Computed values

L12 FePd3 (Pm-3m) / MACE-MPA-0 (machine-learned potential) / unit cell volume 59.22 Å³ / number of atoms in the cell 4